## Ba₂NiAs₂ (barium nickel arsenide) (C2/c)
r2SCAN results
unit cell volume (160 atoms): 4542 Å³
volume per atom: 28.39 Å³